Simulation summary

At the r2SCAN+rVV10 level, InSnS$_3$ (space group P$\bar{3}$1m, #162) shows a unit cell volume (Z = 2) of 245.6 Å³. According to r2SCAN, HfNb$_2$Al$_2$C$_2$ (space group P$\bar{3}$m1, #164) has a unit-cell volume (Z = 1) of 100.6 Å³ and a volume per atom of 14.37 Å³. According to SevenNet-l3i5 (machine-learned potential), Pt$_3$Ag$_2$ (space group I4/mmm, #139) has a unit-cell volume (10 atoms) of 164.7 Å³. According to PBE, Cu3Au-type MnNi$_3$ has a unit cell volume of 45.34 Å³ and a number of formula units Z of 1. At the r2SCAN level, Si$_4$S$_7$O (space group P1, #1) shows a unit cell volume (12 atoms) of 257.5 Å³. According to r2SCAN, BePO$_2$N (space group Cc, #9) has a unit-cell volume of 203.6 Å³ and a number of formula units Z of 4. At the PBEsol level, Ta5VRhNi (space group Pmm2) shows a unit-cell volume of 126.2 Å³ and a number of atoms in the cell of 8. According to r2SCAN, PtNiAl$_2$ (space group Fm$\bar{3}$m, #225) has a unit cell volume of 210.6 Å³ and a number of formula units Z of 4. At the HSEsol level, Rb$_2$ZnSb$_2$Te$_5$ (space group Pnma, #62) shows a unit-cell volume of 1414 Å³ and a number of formula units Z of 4. At the rVV10 level, O (space group C2/c, #15) shows a unit cell volume (16 atoms) of 205.2 Å³ and a volume per atom of 12.83 Å³. According to LDA, BaMgO$_2$ (space group P4/nmm, #129) has a unit cell volume of 116.7 Å³ and a number of formula units Z of 2. At the MACE-MPA-0 (machine-learned potential) level, Ba3Zn2Sb4 (space group C2/m) shows a conventional cell volume of 617.0 Å³, a number of formula units Z of 2 and a volume per atom of 34.28 Å³. At the vdW-DF3-opt2 level, Na2GaAlO4 (space group I-4) shows a unit cell volume of 202.0 Å³ and a number of formula units Z of 2. At the SG4 level, Zr$_2$CuZn$_6$ (space group P6/mmm, #191) shows a conventional cell volume (9 atoms) of 139.7 Å³. At the PBEsol level, BeLi$_2$SnS$_4$ (space group I$\bar{4}$, #82) shows a unit-cell volume (16 atoms) of 309.7 Å³. According to r2SCAN+D3(BJ), C10H8Br2Cl2N2Pd (space group P-1) has a unit cell volume of 343.0 Å³ and a number of atoms in the cell of 25.